Simulation summary

## double perovskite Y2NiRuO6
r²SCAN+U results
S_vib at 50 K: 9 J/(mol K)
S_vib at 100 K: 43 J/(mol K)
S_vib at 200 K: 123 J/(mol K)
S_vib at 298 K: 194 J/(mol K)
S_vib at 600 K: 346 J/(mol K)
S_vib at 1000 K: 468 J/(mol K)

## CaAu2(SO4)4 (C2/m, no. 12)
r2SCAN meta-GGA results
S_vib at 50 K: 44 J/(mol K)
S_vib at 100 K: 124 J/(mol K)
S_vib at 200 K: 281 J/(mol K)
S_vib at 298 K: 412 J/(mol K)
S_vib at 600 K: 715 J/(mol K)
S_vib at 1000 K: 978 J/(mol K)

## Pt3Te8 (R-3, no. 148)
r²SCAN+rVV10, harmonic, at constant volume results
molar heat capacity at constant volume at 298 K (harmonic, r²SCAN): 268 J/(mol K)

## rock-salt titanium monocarbide (TiC) (Fm-3m, no. 225)
DFT (PBEsol) results
coefficient of linear expansion at room temperature averaged over the three principal axes: 5.485 10⁻⁶/K
Grüneisen γ(300 K): 1.541
constant-pressure heat capacity at room temperature: 34.22 J/(mol K)
S at 298.15 K: 24.08 J/(mol K)
experiment: linear thermal expansion coefficient = 7.4 10⁻⁶/K (mean value), heat capacity = 33.66 J/(mol K) (NaCl type, ceramic, 293 K), standard entropy = 24.2 J/(mol K) (298.15 K)

## Zn2(BO3)(OH) (P21, no. 4)
r2SCAN meta-GGA results
Cv(50 K): 25.6 J/(mol K)
Cv(100 K): 57.6 J/(mol K)
Cv(200 K): 99.2 J/(mol K)
Cv(298 K): 125.6 J/(mol K)
Cv(600 K): 164.0 J/(mol K)
Cv(1000 K): 181.6 J/(mol K)

## BaMgZnGe2 (I-4m2, no. 119)
r2SCAN meta-GGA results
energy above hull (E_hull): 7 meV/atom
cohesive energy per atom: 3.09 eV atom⁻¹
DOS at the Fermi level: 0.16 per eV per atom
Sommerfeld parameter γ from the bare DOS at EF: 1.95 mJ/(mol K²)
density: 5.36 g/cm³

## CaReN2 (P4/mmm, no. 123)
r2SCAN meta-GGA results
energy above hull (E_hull): 0.0 meV/atom
cohesive energy per atom: 5.61 eV atom⁻¹
DOS at the Fermi level: 0.25 per eV per atom
Sommerfeld parameter γ from the bare DOS at EF: 2.40 mJ/(mol K²)
density: 8.53 g/cm³
ΔHf (incl. SOC): -0.795 eV atom⁻¹

## Y2Sc2Si2O (I4/mmm, no. 139)
r2SCAN meta-GGA results
energy above hull (E_hull): 0.0 meV/atom
cohesive energy per atom: 5.62 eV atom⁻¹
DOS at the Fermi level: 0.37 per eV per atom
Sommerfeld parameter γ from the bare DOS at EF: 6.16 mJ/(mol K²)
density: 4.12 g/cm³